orthorhombic gold tin antimonide AuSn3Sb2 (space group Immm, no. 71)
functional: r²SCAN+rVV10
shear modulus μ: 23.8 GPa
Young's modulus (Y): 63.5 GPa
Poisson's ratio: 0.33
calculated density: 8.59 g/cm^3
hydrostatic bulk modulus: 62.7 GPa
universal anisotropic index: 2.2